With r²SCAN, we obtain for Mg2TiPd3 (P4/mmm, #123) an interband ε2 (0.5 eV) of 74, an interband ε2 (0.75 eV) of 52, an interband ε2 (1 eV) of 30, an interband ε2 (1.25 eV) of 20, an interband ε2 (1.5 eV) of 19 and an interband ε2 (2 eV) of 16. With r2SCAN and r2SCAN+rVV10, we obtain for ZnInGaTe3S (P1, #1) (remark: signs depend on the cell's orientation) a Pockels coefficient (r52) of -4.93 pm/V, a Pockels coefficient (r41) of -4.93 pm/V, a Pockels coefficient (r63) of -4.56 pm/V, a Pockels coefficient (r22) of -1.04 pm/V, a Pockels coefficient (r53) of -0.90 pm/V and a Pockels coefficient (r21) of 0.85 pm/V. With Boltzmann equation in r2SCAN, we obtain for chalcopyrite CdSnAs2 (temperature: 300) a mean width of the phonons, as a share of their frequency, at 300 K by the Boltzmann equation in r2SCAN of 1.33 % and a share of the lattice thermal conductivity that is tunnelling between modes at 300 K by the Boltzmann equation in r2SCAN of 1.43 %. With r2SCAN+rVV10, we obtain for an antifluorite Na2O(110)/tetragonal SnO2(110) stack, lattice match 2 a work of separation of 1.62 J/m², a shortest distance across of 2.02 Å and an interface dipole of -2.83 eV. With r2SCAN+rVV10, we obtain for the (102) surface of Be2TeSe (I-42d) a surface ionization energy of 5.83 eV. With r2SCAN+rVV10, we obtain for Cs3Bi2NpS6 (C2/m, #12) an energy above hull of 0.0 meV/atom, a cohesive energy of 3.84 eV/atom, a density of 5.70 g/cm³ and a formation energy with spin-orbit coupling of -1.194 eV/atom. Calculations on Li2NiO2 (P-3m1, #164) with r2SCAN+U shifted to the HSE06 gap yield a refractive index at 589 nm (across c) of 1.87 and a refractive index at 589 nm (along c) of 1.86. Calculations on C5H9N3 (P2_1/c, #14) with r2SCAN+rVV10 yield an electron mass (at 17° from [10−1]) of 1.9 m_e, an electron mass (at 15° from [101]) of 3.0 m_e and an electron mass (along b) of 5.3 m_e. Calculations on Sr2Cd2SbAsF2 (Pmma, #51) with an optimally tuned hybrid with spin-orbit coupling yield a calculated band gap of 1.71 eV. Calculations on CaLaPTe (R3m, #160) (in the unit cell of CaLaAsTe) with r²SCAN yield a mean distance to the nearest neighbour of 3.065 Å and a mean distance from the P site to its 6 nearest neighbours of 3.021 Å. With PET-MAD-S 1.6 (machine-learned potential), we obtain for MgIn2Se2Te2 (C2, #5) a lowest optical phonon at the zone centre (negative if imaginary) of 57.01 cm⁻¹. With r2SCAN+rVV10 shifted to the HSE06 gap, we obtain for C20H24CoN14O4 (P-1, #2) a refractive index at long wavelengths of 1.67, an electronic permittivity of 2.79, a refractive index at 589 nm of 1.69, a birefringence at long wavelengths of 0.235, a birefringence at 589 nm of 0.253 and a Abbe number of 45. With r²SCAN, we obtain for TiVSnC (P-3m1) (remark: metallic, and in good metals electrons carry most of the heat) a bulk over shear modulus of 1.62, a longitudinal sound speed of 6.36 km/s, a transverse sound speed of 3.70 km/s, a mean sound speed of 4.10 km/s, a Debye temperature of 505 K and a minimum lattice thermal conductivity of 1.3 W/(m K). Calculations on C6H12O14P2Zn (P-1, #2) with HSE06 yield a calculated band gap of 4.74 eV. Calculations on Rb2MnGeS4 (Fddd, #70) with r2SCAN+rVV10 shifted to the HSE06 gap yield an onset of direct absorption at 1 per μm of 3.32 eV, a calculated onset above band gap of 0.21 eV, an onset of direct absorption at 10 per μm of 4.18 eV, a direct absorption at 589 nm of 0.00 per μm and an efficiency of an ideal solar cell 0.5 μm thick by direct absorption of 2.0 %. With MACE-MPA-0 (machine-learned potential), we obtain for Mg4SnO5 (I4) (remark: without LO-TO splitting) a highest zone-center phonon of 510 cm⁻¹.